First-principles data

| formula | symmetry | theory | remark | result |
|---|---|---|---|---|
| HfCr2N | Cm | DFT (PBEsol) | doubtful | unit cell volume 194.3 Å³; number of formula units Z 4 |
| Mg2Zn7 | R-3m | r2SCAN meta-GGA | - | unit cell volume (hexagonal axes) 859.7 Å³; number of formula units Z 6 |
| LaTh₂Sb₃ | No. 164 | r2SCAN meta-GGA | - | unit cell volume (6 atoms) 199.5 Å³ |
| Hg3NI3 | Pm | r2SCAN meta-GGA | - | unit cell volume (Z = 1) 221.7 Å³; volume per atom 31.68 Å³ |
| Ga₂Rh₄O₉ | No. 165 | HSE06 hybrid DFT | - | unit cell volume 305.4 Å³; number of atoms in the cell 30 |
| silicon disulfide | No. 194 | PBE+D3 | - | unit cell volume (Z = 2) 109.0 Å³ |
| TiSi₂O₆ | No. 5 | r²SCAN+rVV10 | - | unit cell volume (Z = 2) 247.1 Å³ |
| SnSbAsO6 | P312 | MACE-MPA-0 (machine-learned potential) | - | unit cell volume (Z = 1) 125.3 Å³ |